r²SCAN gives Nd7Cu8O16 in I4/mmm a width of the transparency window above the lowest plasmon of 0.00 eV, a hyperbolic bandwidth of 0.61 eV, a C* value in CIELAB colour space of 6, a lightness L* of 42, an a* value of -3 and a CIELAB yellow-blue coordinate b* of -6.
r²SCAN gives Sr6CaBi2F10 in Cmmm a width of the transparency window above the lowest plasmon of 1.71 eV, a hyperbolic bandwidth of 1.96 eV, a C* value in CIELAB colour space of 72, a lightness L* of 69, an a* value of 19 and a CIELAB yellow-blue coordinate b* of 69.
r2SCAN+rVV10 predicts that silicon dicarbide in Pbam has a width of the transparency window above the lowest plasmon of 0.00 eV, a hyperbolic bandwidth of 1.63 eV, a C* value in CIELAB colour space of 11, a lightness L* of 48, an a* value of 11 and a CIELAB yellow-blue coordinate b* of 1.
r²SCAN gives K4Bi2O in I4/mmm a width of the transparency window above the lowest plasmon of 0.00 eV, a hyperbolic bandwidth of 1.05 eV, a C* value in CIELAB colour space of 16, a lightness L* of 80, an a* value of -3 and a CIELAB yellow-blue coordinate b* of 16.